Computed values

MgSn₄O₂(BO₃)₂ (#81) by DFT (r2SCAN) -> calculated Kane energy at the minimum direct band gap 0.32 eV
α-TiNBr (Pmmn) by DFT (r2SCAN) -> calculated Kane energy at the minimum direct band gap 1.41 eV, calculated optical absorption edge minus bandgap 0.00 eV
ilmenite-type CuVO₃ (#148), gap: HSE06, wavelength: 589, thickness: 500 by DFT (r2SCAN) -> calculated Kane energy at the minimum direct band gap 0.07 eV
LiScSe₂ (#166) by r2SCAN+rVV10 -> calculated Kane energy at the minimum direct band gap 2.13 eV